monoclinic Ag2TeS3 in Cc, (010) facet | r2SCAN+rVV10 | E_surf 0.46 J m-2
orthorhombic K2Hf2SnO7 in Pnma, (001) facet | DFT (r2SCAN) | E_surf 0.70 J m-2
orthorhombic Mn2PtPd in Pmmm, (110) facet, 8.9 Å film | PET-OMat-S (machine-learned potential) (remark: not the ground state) | E_surf 1.27 J m-2
monoclinic V7W2Mo2 in C2/m, (310) facet | DFT (r2SCAN) | E_surf 3.07 J m-2
rhombohedral Y4Zn3Al in R-3m, (10-10) facet, 7.2 Å film | r2SCAN+D3(BJ) | E_surf 1.50 J m-2
monoclinic Sr7Ga16CrTe16Se16 in P2, (210) facet | DFT (r2SCAN) | E_surf 0.34 J m-2
rhombohedral Sc4Ir2Cu in R-3m, (0001) facet, Sc termination above Ir | DFT (r2SCAN) | E_surf 1.16 J m-2
tetragonal Ba7SrTi8O24 in I4mm, (100) facet | DFT (r2SCAN) | E_surf 1.20 J m-2